Calculations on monoclinic GeSeS (space group Pm) with r2SCAN+D4 yield a volume of the unit cell of 148.1 Å³ and a number of atoms in the cell of 6.
Calculations on PbFCl-type CaBrF (space group P4/nmm) with r2SCAN+rVV10 yield a volume of the unit cell (Z = 2) of 118.7 Å³ and a volume per atom of 19.79 Å³.
Calculations on tetragonal Ga4Na (space group I4/mmm) with r2SCAN meta-GGA yield a unit cell volume of 196.0 Å³ and a number of formula units Z of 2.
With r2SCAN meta-GGA, we obtain for rhombohedral RuIn3Rb3O8 (space group R-3m) a volume of the conventional unit cell (hexagonal axes, 45 atoms) of 717.8 Å³.